{"formula": "Ga2SeS", "sg": "P3m1", "xc": "PBE+D3(BJ)", "cell volume V [Å³]": 370.9, "number of formula units Z": 4}
{"formula": "gadolinium rubidium sodium sulfide (Gd3RbNa2S6)", "sg": "C2/m", "xc": "DFT-HSE06", "cell volume V (24 atoms) [Å³]": 609.2}
{"formula": "lanthanum lutetium oxide (LaLuO3)", "sg": "P21/m", "xc": "PBEsol+D3(BJ)", "cell volume V (10 atoms) [Å³]": 139.1, "volume per atom [Å³]": 13.91}
{"formula": "nickel cobalt selenide (Ni2CoSe4)", "sg": "Imma", "xc": "DFT-r2SCAN", "cell volume V [Å³]": 480.8, "number of atoms in the cell": 28}
{"formula": "Lu2ErFe", "sg": "Pnma", "xc": "DFT-PBE", "cell volume V [Å³]": 380.3, "number of formula units Z": 4}
{"formula": "NaHf2CO2", "sg": "P-3m1", "xc": "DFT-r2SCAN", "cell volume V [Å³]": 73.26, "number of formula units Z": 1, "volume per atom [Å³]": 12.21}
{"formula": "Ti2W4Tc intermetallic", "sg": "I4/mmm", "xc": "DFT-r2SCAN", "cell volume V (14 atoms) [Å³]": 218.0}
{"formula": "HfZrS2Se2", "sg": "Pm", "xc": "rVV10", "cell volume V [Å³]": 292.6, "number of formula units Z": 2}
{"formula": "samarium manganese titanium oxide (Sm2MnTiO6)", "sg": "P21/c", "xc": "r2SCAN+U", "cell volume V (20 atoms) [Å³]": 243.4}
{"formula": "LiTa(BO3)2", "sg": "R-3", "xc": "DFT-HSE06", "cell volume V (hexagonal axes) [Å³]": 300.0, "number of formula units Z": 3}
{"formula": "potassium niobium oxide (KNbO3)", "sg": "P4mm", "xc": "DFT-PBEsol", "cell volume V (Z = 1) [Å³]": 64.01}
{"formula": "HfZr2CN2", "sg": "Imm2", "xc": "r2SCAN+rVV10", "cell volume V [Å³]": 145.9, "number of atoms in the cell": 12}